ZnTiO$_{3}$(0001)/Ag(001) interface / r²SCAN+rVV10 / spacing: 1.85 Å
Pd(001) on TiO2(001) (anatase structure) / r²SCAN+rVV10 / spacing: 1.72 Å